{"formula": "Co2AlB2", "sg": "Cmmm", "xc": "DFT (r2SCAN)", "net spin moment [Bohr magnetons per atom]": 0.00}
{"formula": "monoclinic LuScSe2O6F2", "sg": "Pm", "xc": "DFT (PBEsol)", "remark": "without LO-TO splitting", "highest-frequency Γ mode without LO–TO splitting [cm⁻¹]": 850}
{"formula": "orthorhombic BaPd5Ge3", "sg": "Cmcm", "xc": "DFT (r2SCAN)", "ρ(300 K) [μΩ-cm]": 46.9}
{"formula": "tetragonal Sc2Rh5GeB2", "sg": "P4/mbm", "xc": "DFT (r2SCAN)", "K0 [GPa]": 217}
{"formula": "tetragonal Ni5Pd4", "sg": "I4/mmm", "xc": "r2SCAN with spin–orbit coupling", "spin magnetization [T]": 0.56}
{"formula": "Ca2CuZn5", "sg": "Cmcm", "xc": "DFT (r2SCAN)", "principal component of the electric field gradient at the copper site [×10²¹ V/m²]": 4.63, "quadrupole asymmetry parameter for copper": 0.44, "magnitude of the Cu quadrupole coupling constant [MHz]": 24.6, "highest zero-field quadrupole resonance frequency of the Cu nuclei [MHz]": 12.7}
{"formula": "trigonal Cs2MoBr6", "sg": "P-3m1", "xc": "SCAN", "calculated E_gap [eV]": 0.00}
{"formula": "tetragonal Mg5NiCu4", "sg": "P4/mmm", "xc": "DFT (r2SCAN)", "Ni 3d orbital occupancy per atom": 9.1, "centre of gravity of the occupied Ni 3d states with respect to the Fermi energy [eV]": -1.64, "Cu 3d orbital occupancy per atom": 9.9, "centre of gravity of the occupied Cu 3d states with respect to the Fermi energy [eV]": -3.20}
{"formula": "Ga2BiSb", "sg": "I-42d", "case": "(110) surface", "xc": "r2SCAN+rVV10", "surface energy per unit area [J m-2]": 0.60}
{"formula": "ScPtSi2", "sg": "Pnma", "xc": "DFT (r2SCAN)", "imaginary dielectric function ε2 (interband only) at 3 eV": 14, "imaginary dielectric function ε2 (interband only) at 5 eV": 9.3}
{"formula": "monoclinic ZrO2", "sg": "P2_1/c", "case": "hafnium-on-zirconium substitution paired with a hafnium-on-zirconium substitution", "xc": "hybrid DFT (HSE06)", "binding energy Eb (Fermi level at the host's own trapped hole's level, energy cost of separating the pair) [eV]": 0.00, "binding energy Eb (EF = Ev + Eg/2, energy cost of separating the pair) [eV]": 0.00, "binding energy Eb (n-type limit, EF = Ec, energy cost of separating the pair) [eV]": 0.00, "binding energy Eb (neutral pair from neutral constituents, energy cost of separating the pair) [eV]": 0.00}
{"formula": "tetragonal Si5GeSn4", "sg": "I-4m2", "xc": "SCAN", "remark": "doubtful", "average electron effective mass [m0]": 0.10}
{"formula": "trigonal La3Ga3Al2SnO14", "sg": "P321", "case": "at 300 K", "xc": "DFT (r2SCAN)", "100 × F_cubic/F_harmonic at classical thermal displacements": 15, "four-phonon scattering as a percentage of all scattering of heat-carrying phonons": 24, "off-diagonal contribution to lattice thermal conductivity in percent": 46}
{"formula": "SnGeTe2", "sg": "R3m", "case": "electrons", "xc": "r2SCAN with spin–orbit coupling", "remark": "The undoped crystal's own electrons and holes change the coefficient by 10 μV/K or more up to 10²⁰ per cm³ at 300 K, up to 10²⁰ at 600 K and up to 10²⁰ at 900 K, and the second set's often at heavier doping and lower temperature too. Those values hang on the overlap, and on giving electrons and holes the same relaxation time. r2SCAN can close a real gap. HSE06 gives these bands a gap of 0.05 eV", "peak τ-scaled power factor σS²/τ at 300 K under the constraint abs(S) ≥ 100 μV K⁻¹ [×10¹⁰ W/(m K² s)]": 23}
{"formula": "TiTaNb3", "sg": "C2/m", "xc": "DFT (r2SCAN)", "K0 [GPa]": 167}
{"formula": "amorphous Ti62Hf24Lu14 oxide", "xc": "r2SCAN+rVV10", "remark": "a learned potential made the glass", "high-frequency dielectric constant": 5.14, "static dielectric constant": 27.1}
{"formula": "Cr2CoRu", "sg": "Pmmm", "xc": "r2SCAN with spin–orbit coupling", "orbital contribution to the Co magnetic moment with spins oriented along the c axis [μ_B]": 0.065, "Co orbital moment for magnetization along the a axis [μ_B]": 0.060}
{"formula": "monoclinic RbNa2Sc3S6", "sg": "Cm", "xc": "DFT (r2SCAN)", "lowest optical phonon frequency at Γ (imaginary shown as negative) [cm⁻¹]": 90.78}
{"formula": "tetragonal Li2Mg2NiIrSn2", "sg": "P-4m2", "xc": "DFT (r2SCAN)", "calculated E_gap [eV]": 0.00}
{"formula": "tetragonal GdTeCl", "sg": "P4/nmm", "xc": "hybrid DFT (HSE06)", "calculated E_gap [eV]": 1.13}
{"formula": "BiSe2 (100) (C2/m) with a NdGa2 (10-12) (P6/mmm) overlayer", "xc": "r2SCAN+rVV10", "remark": "this method failed a lab check: work of separation", "interface separation energy [J m-2]": 2.13}
{"formula": "triclinic C10H12Cl2AgN4O2", "sg": "P-1", "case": "at 6 GPa", "xc": "SOGGA", "calculated E_gap [eV]": 0.00}
{"formula": "monoclinic Ba2Ca(BO3)2", "sg": "C2/m", "case": "at 300 K", "xc": "DFT (r2SCAN)", "phonon frequency below which 50% of the heat is carried for a grain size of 100 nm [cm⁻¹]": 64, "phonon frequency below which 90% of the heat is carried for a grain size of 100 nm [cm⁻¹]": 251}
{"formula": "triclinic Bi3O5", "sg": "P-1", "xc": "r2SCAN with spin–orbit coupling", "remark": "The undoped crystal's own electrons and holes change the coefficient by 10 μV/K or more up to 10¹⁸ per cm³ at 900 K, and the second set's often at heavier doping and lower temperature too. Those values hang on the gap, and on giving electrons and holes the same relaxation time. r2SCAN usually makes a gap too narrow. HSE06 gives these bands a gap of 2.10 eV", "intrinsic electrical conductivity divided by the relaxation time at 900 K [×10¹⁸ per Ω m s]": 0.0019}
{"formula": "FeGeO3 clinopyroxene", "sg": "C2/c", "xc": "r2SCAN+U", "stiffness matrix element C46 [GPa]": 8.9}
{"formula": "orthorhombic MnFe3", "sg": "Imm2", "xc": "DFT (r2SCAN)", "ωp [eV]": 6.12, "Fermi-surface rms average of vF [×10⁵ m/s]": 5.46, "ρλ [×10⁻¹⁶ Ω m²]": 9.33, "lowest plasma frequency ωp [eV]": 5.93, "largest intraband plasma frequency [eV]": 6.39, "best-axis ρλ [×10⁻¹⁶ Ω m²]": 8.19}
{"formula": "monoclinic Gd2SCl4", "sg": "C2/c", "case": "neutral chlorine-on-sulfur antisite, 28-atom cell, from the pure elements", "xc": "DFT (PBEsol)", "formation energy E_f [eV]": -0.38}
{"formula": "triclinic C12H10Cl2N2O4Pd", "sg": "P-1", "xc": "r2SCAN+rVV10", "K0 [GPa]": 19}
{"formula": "TiNbAl6", "sg": "P4/mmm", "xc": "DFT (r2SCAN)", "absorption cross section per unit volume of a small sphere in water from 400 to 700 nm [μm²/μm³]": 8.1, "absorption cross section per unit volume of a small sphere in water from 700 to 1350 nm [μm²/μm³]": 3.4}
{"formula": "monoclinic C12H18Br2", "sg": "P2_1/c", "xc": "r2SCAN+rVV10", "mean atomic volume [A^3/atom]": 9.0}
{"formula": "monoclinic Ba3Al2Ge4", "sg": "C2/m", "xc": "DFT (r2SCAN)", "K0 [GPa]": 46}
{"formula": "tetragonal Ga4GeSb2Te", "sg": "I-42m", "case": "vacant gallium site", "xc": "r2SCAN+rVV10 with HSE06 band edges", "luminescence band width at 300 K for capture of a hole by the defect with charge -3 [eV]": 0.16}